Calculated properties

| Crystal | Symmetry | Functional | Result |
|---|---|---|---|
| Ge4SSeTe2 | Pm | rev-vdW-DF2 | volume of the conventional unit cell 199.7 Å³; number of formula units Z 1 |
| α-sodium hydroxide | - | r2SCAN+rVV10 | volume of the conventional unit cell 122.5 Å³; number of atoms in the cell 12; volume per atom 10.21 Å³ |